At the the Wannier-Mott model (on r2SCAN's masses and permittivity) level, ordered ZnGe0.5Si0.5N2 in P21, No. 4 (remark: by the Wannier-Mott model) shows a calculated exciton binding energy included in the optical gap of 0.10 eV.